Computed values

As2 Se2 Te1 (Cm); HSE06+D3; conventional cell volume 254.5 Å³; number of formula units Z 2
rocksalt barium telluride (Fm3̄m); r²SCANh; conventional cell volume 352.0 Å³; number of atoms in the cell 8
Ta1 Ti1 W1 (Imma); EAM (force field); conventional cell volume 217.3 Å³; number of formula units Z 4
ZrSnS3 (Pnma); HSEsol; conventional cell volume 472.0 Å³; number of formula units Z 4; volume per atom 23.60 Å³
Pb5 Se6 Sn1 (P2/m); PET-OMat-S (machine-learned potential); conventional cell volume (12 atoms) 356.0 Å³; volume per atom 29.67 Å³
Cu1 Rb2 S4 V1 (Fddd); DFT (r2SCAN); conventional cell volume (Z = 8) 2358 Å³
N8 Ru1 Ti15 (Imm2); DFT (r2SCAN); conventional cell volume 585.1 Å³; number of formula units Z 2
N11 Tb6 Zr6 (Cm); DFT (r2SCAN); conventional cell volume (46 atoms) 640.8 Å³
w-indium nitride; DFT (PBE); conventional cell volume 63.96 Å³; number of atoms in the cell 4
Ru3Co5 (Cmmm); PET-OMat-S (machine-learned potential); conventional cell volume 188.7 Å³; number of atoms in the cell 16
C3 Y5 (R3̄m); r²SCAN+rVV10; conventional cell volume (hexagonal axes, Z = 3) 517.9 Å³; volume per atom 21.58 Å³
Mg4Cd4S4Te3Se (Imm2); PET-OMAD-S (machine-learned potential); conventional cell volume 880.7 Å³; number of atoms in the cell 32; volume per atom 27.52 Å³
Br2 Cl4 Rb2 S1 (I4/mmm); PET-OMat-S (machine-learned potential); conventional cell volume 561.1 Å³; number of atoms in the cell 18
KNd(SO4)2 (P-1); r²SCAN+rVV10; conventional cell volume 309.1 Å³; number of formula units Z 2
delafossite AgRhO₂ (R3̄m); DFT (r2SCAN); conventional cell volume (hexagonal axes, Z = 3) 153.0 Å³
PbGe (F-43m); DFT (PBE); conventional cell volume (Z = 4) 267.3 Å³
scrutinyite (lead dioxide); hybrid DFT (HSE06); conventional cell volume 162.0 Å³; number of formula units Z 4
Al2 N1 P1 (P6̄m2); DFT-LDA; conventional cell volume (Z = 1) 76.23 Å³
Mo2Co21B6 (Fm-3m); DFT (r2SCAN); conventional cell volume 1128 Å³; number of formula units Z 4
CuScSe2 (P2/m); DFT (r2SCAN); conventional cell volume 166.6 Å³; number of formula units Z 2
Au1 F16 Li3 O8 Re4 (Pmm2); r²SCAN+rVV10; conventional cell volume 420.8 Å³; number of atoms in the cell 32
B1 Br1 Ge2 O3 (P321); DFT (r2SCAN); conventional cell volume (7 atoms) 117.9 Å³
Al3 La1 Pd2 (P6/mmm); DFT (PBEsol); conventional cell volume (Z = 1) 109.2 Å³
aluminum monotelluride (AlTe) (Fm3̄m); rev-vdW-DF2; conventional cell volume 200.2 Å³; number of formula units Z 4